First-principles data

Q: What does PBEsol+DMFT give for W4Mo (I4/m)?
A: The electronic specific-heat coefficient γ is 5.690 mJ/(mol K²).

Task: estimate the PBEsol+DMFT result for HfZrCr4 (F-43m).
Answer: electronic specific-heat coefficient γ 9.948 mJ/(mol K²)